Calculated properties

* stannite Cu₂S₄SiZn (space group I-42m): r²SCAN highest polar longitudinal frequency 528 cm-1